compound  symmetry  system  theory  remark  result
VRh3 on 4H-SiC(0001)  -  -  r²SCAN with HSE06 band edges  this method failed its lab check  Φ_Bn 1.27 eV; Φ_Bp 1.86 eV
MoCu2O5  C2/m, monoclinic  -  r²SCAN+U  -  r2SCAN+U BTE phonon MFP at 50% thermal conductivity accumulation at 300 K 10.1 nm; four-phonon contribution to the total scattering rate of heat-carrying phonons at 300 K (BTE, r2SCAN+U) 26.0 %
Cs2TlAs  Amm2  -  r²SCAN+rVV10  -  energy above the hull (EAH) 40 meV atom⁻¹; cohesive energy (E_coh) 2.18 eV/atom; mass per unit volume 5.29 g/cc; DFT+SOC formation energy -0.451 eV/atom
BiLa3Te2  P-3m1, trigonal  -  r²SCAN+rVV10  -  unscreened Drude ħω_p 3.71 eV; unscreened plasma energy (minimum over polarisation directions) 3.36 eV; position of the lowest plasmon resonance 1.30 eV; width of the transparent window on the high-energy side of the plasmon 0.00 eV; solar absorptance of an opaque sample 60 %; visible transmittance T_vis at a film thickness of 10 nm 54 %
Rh3MgSi7  R-3c, rhombohedral  -  r²SCAN  -  average volume per atom 15 Å^3/atom
PtGeSi  P21/c, monoclinic  -  r²SCAN  -  5d-projected local density of states at the Fermi level per eV per platinum atom 0.11; 4s-projected local density of states at the Fermi level per eV per germanium atom 0.034; 4p-projected local density of states at the Fermi level per eV per germanium atom 0.47; 3p-projected local density of states at the Fermi level per eV per silicon atom 0.41
Ga4Au2Na  Pnma, orthorhombic  -  r²SCAN  -  absorption cross section per unit volume of a small sphere in water from 400 to 700 nm 14 μm²/μm³; absorption cross section per unit volume of a small sphere in water from 700 to 1350 nm 3.4 μm²/μm³
HgSrSi  P63/mmc, hexagonal  +2.4% uniaxial strain along [0001]  DFT-LDA  doubtful: the k-mesh, or the interpolation on it, may be too coarse; without LO-TO splitting  highest optical phonon frequency at Γ 277 cm^-1
Ru3Fe3NbTa2Ti3  Cmm2, orthorhombic  -  optB86b-vdW  -  N(E) within ~0.4 eV of E_F 0.733 states/eV per atom; spin polarization around the Fermi energy 39.65 %; largest single-site spin moment (m_max) 1.071 μ_B
La3Al2TiO9  C2/m  -  r²SCAN+U  -  energy above the hull (EAH) 37 meV atom⁻¹; mass per unit volume 6.44 g/cc
TlCsF2  C2/m, monoclinic  -  r²SCAN  -  closest Tl–F contact distance 2.34 Å; closest Cs–F contact distance 2.92 Å
Ba3BPS7  Pnma, orthorhombic  -  r²SCAN and r²SCAN+rVV10  -  static ε_r 11
TiPbO3  P21/m, monoclinic  neutral V_O (1-fold site), 30-atom cell, from the pure elements  r²SCAN  -  energy of formation 5.0 eV
Zr4MgN5  I4/m, tetragonal  -  r²SCAN  -  ΔE_f -1.8 eV/atom
RbYbBr3  Pnma  -  r²SCAN+rVV10  -  ΔE_f -2.1 eV/atom
SnCdBeSiP4  I-4, tetragonal  -  r²SCAN  -  average volume per atom 21 Å^3/atom